DFT results

* inverse Heusler Mn2CoGa (F-43m), Re substituting for Mn (next to 4 Co and 4 Mn), 1 in 16: GGA-PBEsol (remark: doubtful) unit cell dimension a 5.679 angstrom, average bond length at the dopant site (8 nearest neighbors) 2.476 angstrom, atomic volume change ΔΩ/Ω$_{0}$ 0.839 %
* Ga2Al4AsSb5 (C2), Ge substituting for Sb (site 2 of 5), 1 in 15: r²SCAN unit cell dimension a 6.062 angstrom, lattice constant b 18.16 angstrom, length of lattice vector c 6.061 angstrom, average bond length at the dopant site (4 nearest neighbors) 2.487 angstrom, atomic volume change ΔΩ/Ω$_{0}$ -1.157 %
* Ba4Zr3S10 (I4/mmm), -3% uniaxial strain along [110]: HSE unit cell dimension a 4.969 angstrom, length of lattice vector c 35.78 angstrom, calculated density 4.303 g/cm^3, mean NN distance 2.678 angstrom, shortest bond length from S to its first coordination sphere 2.484 angstrom, maximum first-shell bond length around sulfur 2.601 angstrom
* InAlN2 (P3m1), +1.6% uniaxial strain along [1-100]: r²SCAN unit cell dimension a 3.344 angstrom, length of lattice vector c 5.440 angstrom, calculated density 5.409 g/cm^3, mean NN distance 1.953 angstrom, shortest bond length from Al to its first coordination sphere 1.860 angstrom, maximum first-shell bond length around aluminum 2.008 angstrom